r2SCAN+rVV10 predicts that Bi4ZrScCa2 in P2/m, #10 has a convex hull distance ΔE_hull of 16 meV per atom, an E_coh per atom of 3.90 eV per atom, an electronic DOS g(EF) of 0.26 per eV per atom, a Sommerfeld parameter γ from the bare DOS at EF of 4.96 mJ/(mol K²), a theoretical density of 7.33 g cm⁻³ and a ΔEf with SOC of -0.807 eV per atom.
r2SCAN gives Os2DyK3O9 in P-3m1, #164 a convex hull distance ΔE_hull of 0.0 meV per atom, an electronic DOS g(EF) of 0.27 per eV per atom, a Sommerfeld parameter γ from the bare DOS at EF of 9.4 mJ/(mol K²), a theoretical density of 6.82 g cm⁻³, a net magnetic moment excluding 4f moments of 0.00 μB per formula unit and a ΔEf with SOC of -1.918 eV per atom.
r2SCAN gives Pd5InBi2 in I4/mmm a convex hull distance ΔE_hull of 108 meV per atom, an E_coh per atom of 3.73 eV per atom, an electronic DOS g(EF) of 0.33 per eV per atom, a Sommerfeld parameter γ from the bare DOS at EF of 6.24 mJ/(mol K²), a theoretical density of 11.85 g cm⁻³ and a ΔEf with SOC of -0.252 eV per atom.
r2SCAN predicts that IrCsPoO6 in Imma, #74 has a convex hull distance ΔE_hull of 40 meV per atom, an E_coh per atom of 4.01 eV per atom, an electronic DOS g(EF) of 0.22 per eV per atom, a Sommerfeld parameter γ from the bare DOS at EF of 4.59 mJ/(mol K²), a theoretical density of 7.22 g cm⁻³ and a ΔEf with SOC of -0.939 eV per atom.
r2SCAN gives Ba3Rh2 in R-3 a convex hull distance ΔE_hull of 63 meV per atom, an E_coh per atom of 3.56 eV per atom, an electronic DOS g(EF) of 0.47 per eV per atom, a Sommerfeld parameter γ from the bare DOS at EF of 5.50 mJ/(mol K²) and a theoretical density of 6.32 g cm⁻³.
r2SCAN predicts that NiY2Sb in Pnma, #62 has a convex hull distance ΔE_hull of 6 meV per atom, an E_coh per atom of 4.74 eV per atom, an electronic DOS g(EF) of 0.76 per eV per atom, a Sommerfeld parameter γ from the bare DOS at EF of 7.16 mJ/(mol K²), a theoretical density of 6.15 g cm⁻³ and a ΔEf with SOC of -0.881 eV per atom.
r2SCAN gives CrUP in P21/m, #11 a convex hull distance ΔE_hull of 195 meV per atom, an E_coh per atom of 4.81 eV per atom, an electronic DOS g(EF) of 0.68 per eV per atom, a Sommerfeld parameter γ from the bare DOS at EF of 4.83 mJ/(mol K²), a theoretical density of 10.99 g cm⁻³ and a ΔEf with SOC of -0.700 eV per atom.
r2SCAN predicts that TaRhGa2 in P4/mmm has a convex hull distance ΔE_hull of 104 meV per atom, an E_coh per atom of 5.21 eV per atom, an electronic DOS g(EF) of 0.32 per eV per atom, a Sommerfeld parameter γ from the bare DOS at EF of 3.04 mJ/(mol K²), a theoretical density of 11.82 g cm⁻³ and a ΔEf with SOC of -0.439 eV per atom.
r2SCAN predicts that Zn3W2Sc4C3 in C2/c, #15 has a convex hull distance ΔE_hull of 44 meV per atom, an E_coh per atom of 5.40 eV per atom, an electronic DOS g(EF) of 0.45 per eV per atom, a Sommerfeld parameter γ from the bare DOS at EF of 12.7 mJ/(mol K²), a theoretical density of 7.08 g cm⁻³ and a ΔEf with SOC of -0.446 eV per atom.
r2SCAN gives Ag4GeP10 in R3m a convex hull distance ΔE_hull of 32 meV per atom, an E_coh per atom of 3.31 eV per atom, an electronic DOS g(EF) of 0.06 per eV per atom, a Sommerfeld parameter γ from the bare DOS at EF of 2.1 mJ/(mol K²) and a theoretical density of 4.57 g cm⁻³.
r2SCAN predicts that Al3Zr4C6 in P63/mmc, #194 has a convex hull distance ΔE_hull of 0.0 meV per atom, an E_coh per atom of 6.83 eV per atom, an electronic DOS g(EF) of 0.07 per eV per atom, a Sommerfeld parameter γ from the bare DOS at EF of 2.2 mJ/(mol K²) and a theoretical density of 5.36 g cm⁻³.
r2SCAN predicts that Sn2Ni2Th in P4/nmm, #129 has a convex hull distance ΔE_hull of 0.0 meV per atom, an E_coh per atom of 4.88 eV per atom, an electronic DOS g(EF) of 0.45 per eV per atom, a Sommerfeld parameter γ from the bare DOS at EF of 5.30 mJ/(mol K²), a theoretical density of 9.90 g cm⁻³ and a ΔEf with SOC of -0.529 eV per atom.